ZnWN₂ (P6₃/mmc) by r²SCAN => electron eff. mass (ab plane) 0.55 m0, c-axis electron effective mass 0.37 m0
LiMn₂F₆ (C2) by r2SCAN+U => me* at 19° from [101̄] 5.5 m0, me*[010] 9.2 m0, me* at 6° from [101] 49 m0
CuSbOSe (Pmc21) by r²SCAN => me* along a 0.42 m0, me*[010] 0.62 m0, c-axis electron effective mass 0.85 m0
CsHICl (Pm) by r2SCAN+rVV10 => electron effective mass me* at 11° from the (001) normal 0.43 m0, me*[010] 0.45 m0, electron effective mass me* at 11° from a 0.72 m0
anatase-type ZrO₂ by r²SCAN => electron eff. mass (ab plane) 0.49 m0, c-axis electron effective mass 2.4 m0
NaTlZnF₆ (P3̄1c) by r²SCAN => electron eff. mass (ab plane) 0.69 m0, c-axis electron effective mass 0.83 m0
Rb₂MnP₂S₆ (P2₁/c) by r2SCAN+rVV10 => me*[010] 4.8 m0, effective electron mass at 13° to the c direction 6.7 m0, electron effective mass m* along a direction tilted 13° from the reciprocal axis a* 12 m0
ordered BeTe₀.₅Se₀.₅ (I4̄2d) by r²SCAN => electron eff. mass (ab plane) 0.37 m0, c-axis electron effective mass 0.37 m0